Computed values

HfNb2Be9 [R-3m] by DFT-r2SCAN → plasma frequency 3.19 eV, √⟨v_F²⟩ 3.66 ×10⁵ m/s, product of resistivity and mean free path 19.5 ×10⁻¹⁶ Ω m², lowest Drude plasma frequency 2.86 eV, maximum plasma frequency 3.34 eV, resistivity × MFP along the best axis 17.5 ×10⁻¹⁶ Ω m²
La2Pd2Ga [C2/m] by DFT-r2SCAN → plasma frequency 2.84 eV, √⟨v_F²⟩ 3.00 ×10⁵ m/s, product of resistivity and mean free path 20.2 ×10⁻¹⁶ Ω m², lowest Drude plasma frequency 2.17 eV, maximum plasma frequency 3.44 eV, resistivity × MFP along the best axis 14.1 ×10⁻¹⁶ Ω m²
Fe15O16 [P1] by r²SCAN+U → Fe 3d PDOS per atom integrated over occupied states 6.1, DOS-weighted average of E − E_VBM over occupied Fe 3d states -4.10 eV, O 2p PDOS per atom integrated over occupied states 5.2, DOS-weighted average of E − E_VBM over occupied O 2p states -4.42 eV
ordered Hf1.5Zr0.5Co(110) surface [Pmc2_1], 7.6-Å-thick slab by HISS (remark: doubtful: it includes the strain energy of another functional's geometry) → surface energy 2.40 J/m²